Simulation summary

Cu4RhMo (F-43m, No. 216); r²SCAN; unit cell volume (Z = 4): 297.0 Å³
Al9GaNiMgTl2F36 (P-1, No. 2); r²SCAN; unit cell volume: 613.5 Å³; number of formula units Z: 1